Simulation summary

PBEsol+DMFT gives intermetallic Zr₂Co₂Li (space group Immm, #71) a Sommerfeld constant of 11.365 mJ/(mol K²).
PBEsol+DMFT gives intermetallic PdAg (space group Fd3̄m, #227) a Sommerfeld constant of 1.912 mJ/(mol K²).
r2SCAN, harmonic predicts that intermetallic YAuGa₆ (space group P4/mmm, #123) (element: Y) has a high-to-low edge ratio of the lowest-lying vibrational band gap at the r2SCAN level (1 if no gap opens) of 1.28, a zero-point energy (ZPE) calculated with r2SCAN of 23.5 meV atom⁻¹, a vibrational entropy S_vib at 298 K (r2SCAN) of 337.6 J/(mol K), an average vibrational frequency of Y (r2SCAN) of 59 cm⁻¹, a mean force constant of Y (r2SCAN) of 21 N/m and a 1D u_rms(Y) at 0 K (r2SCAN) of 0.0598 Å.
r2SCAN+rVV10 gives SrYCuTe2Se (space group Cmcm) an entropy of lattice vibrations at 50 K of 37.8 J/(mol K), an entropy of lattice vibrations at 100 K of 104.4 J/(mol K), an entropy of lattice vibrations at 200 K of 195.6 J/(mol K), an entropy of lattice vibrations at 298 K of 252.6 J/(mol K), an entropy of lattice vibrations at 600 K of 355.8 J/(mol K) and an entropy of lattice vibrations at 1000 K of 432.0 J/(mol K).